Simulation summary

Q: What does r2SCAN+rVV10 give for Al2BiSb in I-42d, no. 122?
A: The highest principal lattice thermal conductivity (LTC) at 300 K from an r2SCAN phonon BTE calculation is 19.00 W m⁻¹ K⁻¹ and the κL enhancement of the isotopically pure crystal over natural abundance at 300 K in r2SCAN with van der Waals interactions is 0.6 %.

Q: What does r²SCAN give for LiBiF6 in R-3 (at 300 K)?
A: The lattice contribution to the thermal conductivity parallel to a is 1.7 W m⁻¹ K⁻¹, the lattice thermal conductivity κl in the b direction is 1.7 W m⁻¹ K⁻¹ and the phonon thermal conductivity parallel to c is 2.0 W m⁻¹ K⁻¹.